CsKSe in No. 129 | PET-OMAD-S+D3(BJ) (machine-learned potential) | volume: 36 Å³ per atom
MnSc2SnO6 in R3 | r²SCAN+U | electron density of states mass: 0.53 m_e | effective density of conduction states at 300 K: 9.6e+18 per cm³ | distance to the next conduction band of its spin: 0.94 eV | hole mass: 7.6 m_e | hole density of states mass: 8.1 m_e | effective density of valence states at 300 K: 5.8e+20 per cm³
Dy2CF2 in No. 164, face: (0 0 1) | r2SCAN | share of the equilibrium shape on {001}: 53 %
Nb3Au2 in No. 139, Si_Nb center (next to 5 Au and 9 Nb), 3.7% Si | HSE06 | density of states within about 0.4 eV of the Fermi level: 0.477 states/eV per atom
Ti4N in No. 10 | r2SCAN | shear modulus: 81 GPa | Young's modulus: 206 GPa
Bi3InSn2Se8 in No. 12, Sn_Bi center, site 2a at 0 0 0 | r²SCAN+rVV10 with HSE06 band edges (remark: further charges may be stable) | zero phonon line (electron capture at charge 0): 0.42 eV | relaxation energy (electron capture at charge 0): 0.23 eV | mean phonon energy (electron capture at charge 0): 17 meV | lower bound on the Huang Rhys factor (electron capture at charge 0): 13.7 | classical barrier to nonradiative capture (electron capture at charge 0): 0.04 eV
zirconium (0001)–anti-rutile-structured dititanium nitride (110) interface | r²SCAN+rVV10 | work of separation: 3.62 J/m² | work of adhesion (at most twice the metal's surface energy): 3.62 J/m² | contact angle: 31.1 degrees | spacing: 1.77 Å
Sr3BiN in No. 221, N_Bi center, in the growth that favours it most | r²SCAN+rVV10 with HSE06 band edges | formation energy with Fermi level at valence band top (charge 0): 2.31 eV | formation energy with Fermi level at valence band top (charge -1): 3.34 eV | formation energy with Fermi level at valence band top (charge -2): 5.07 eV
C6H3F3 in C2/c, at 1.5 GPa | LDA (remark: doubtful) | hole mass (harmonic mean over directions): 3.663 m_e
Sr3SeTe2 in No. 164 | PBEsol | bulk modulus: 39 GPa
BaSr3Nb4O12 in No. 123 | r2SCAN | plasma frequency: 4.76 eV | rms Fermi velocity: 6.94 ×10⁵ m/s | resistivity times mean free path: 15.0 ×10⁻¹⁶ Ω m² | lowest plasma frequency: 4.75 eV | highest plasma frequency: 4.78 eV | resistivity times mean free path along best axis: 15.0 ×10⁻¹⁶ Ω m²
Ge2Te3 in Cc | HSE06 | calculated band gap: 0.2 eV
GaAlP2 in R3m, interstitial P | r²SCAN with HSE06 band edges | zero phonon line (electron capture at charge 0): 1.14 eV | relaxation energy (electron capture at charge 0): 0.20 eV | mean phonon energy (electron capture at charge 0): 41 meV | lower bound on the Huang Rhys factor (electron capture at charge 0): 4.9 | classical barrier to nonradiative capture (electron capture at charge 0): 1.09 eV | emission peak if radiative (electron capture at charge 0): 0.94 eV
La3Au4Ga4 in No. 71 | r2SCAN | unscreened plasma energy of free electrons: 4.09 eV | least unscreened plasma energy over polarisations: 2.86 eV | lowest plasmon: 12.54 eV | plasmonic quality −ε1/ε2 at 633 nm: 0.28 | sunlight absorbed by an opaque piece: 40 % | daylight through a 10 nm film: 33 %
V2CoPd in No. 123, (1 1 0) facet, 3.7 Å film | HSE06 | work function: 4.4 eV
Mg4RhPtSn2 in No. 187 | r2SCAN | mean interband ε2 from 800 to 2500 nm: 18
LiZrSe2 in P-3m1 | r2SCAN | highest phonon frequency: 321 cm-1 | mean phonon frequency: 168 cm-1 | Debye temperature of the mean phonon frequency: 323 K | widest phonon gap: 9 cm-1 | zero point energy: 31.3 meV/atom | isochoric specific heat at 298 K: 0.366 J/(g K)
Ag3Zn2Ga4 in No. 156 | r2SCAN | reflectance (450 nm): 84 % | reflectance (550 nm): 84 % | reflectance (633 nm): 82 % | reflectance (650 nm): 82 %
Co3Zn2Ga2 in R-3m | r2SCAN | states at the Fermi level: 0.55 per eV per atom
amorphous Co44P25Fe16Ta15 | r2SCAN (remark: a learned potential made the glass) | density: 9.657 g/cm³ | mean coordination: 11.815 | mean bond length: 2.561 Å | formation energy: -0.260 eV/atom
MnTi2O5 in No. 15 | r²SCAN+U | electron density of states mass: 2.5 m_e | effective density of conduction states at 300 K: 9.9e+19 per cm³ | distance to the next conduction band of its spin: 0.11 eV | hole mass: 3.2 m_e | hole density of states mass: 7.2 m_e | effective density of valence states at 300 K: 4.9e+20 per cm³
K2VAs2 in No. 72, at 600 K | r²SCAN+rVV10 | median free path (heat carriers): 6.1 nm | median speed (heat carriers): 2.1 km/s | median lifetime (heat carriers): 2.6 ps
Ba3O2 in No. 109 | r²SCAN+rVV10 | bulk modulus: 20 GPa
cubic ruthenium monosilicide (100) with a trigonal dititanium oxide (10-10) overlayer | r²SCAN+rVV10 (remark: this method failed a lab check: work of separation) | work of separation: 4.58 J/m²
vanadium monoboride/zinc oxide (000-1) Schottky contact | r2SCAN | interface energy: -0.08 J/m²
Zr5Ru4Ir in No. 123 | r2SCAN | interband ε2 (3 eV): 18 | interband ε2 (5 eV): 14
SrCr2As2 in No. 164 | r2SCAN | density: 4.92 g/cm³ | cohesive energy: 3.58 eV/atom | states at Fermi level: 0.312 per eV per atom
Pr2Ir3Ge5 in No. 72 | r2SCAN | electrons per atom (filled shells, Pr 5d): 2.3 | band centre from the Fermi level (filled shells, Pr 5d): -2.85 eV | electrons per atom (filled shells, Ir 5d): 8.1 | band centre from the Fermi level (filled shells, Ir 5d): -3.16 eV | electrons per atom (filled shells, Ge 4s): 1.4 | band centre from the Fermi level (filled shells, Ge 4s): -9.21 eV
BaAl2 in No. 227 | r2SCAN | interband ε2 (0.5 eV): 39 | interband ε2 (0.75 eV): 48 | interband ε2 (1 eV): 35 | interband ε2 (1.25 eV): 29 | interband ε2 (1.5 eV): 30 | interband ε2 (2 eV): 16
SmRhIn in No. 189 | r2SCAN | formation energy: -0.8 eV per atom
Sn2GeRuS4 in No. 1 | HSE06 | calculated least direct gap: 2.14 eV
tetragonal calcium peroxide (001) with a cubic indium oxide (100) overlayer | r²SCAN+rVV10 | shortest distance across: 2.09 Å